Computed values

[DFT (r2SCAN)] sodium tetrachlorozincate (Na2ZnCl4) [Pnma]: energy above the convex hull = 0.0 meV per atom, atomization energy per atom = 3.07 eV atom⁻¹, density = 2.40 g/cc
[DFT (r2SCAN)] NaNdGa4S8 [Fddd] (remark: 4f levels left out): energy above the convex hull = 0.0 meV per atom, density = 3.72 g/cc
[r2SCAN+U] Li5Co2MnO8 [P1]: energy above the convex hull = 10 meV per atom, density = 4.34 g/cc
[r2SCAN+U] Co3FeO8 [Cc]: energy above the convex hull = 206 meV per atom, density = 5.09 g/cc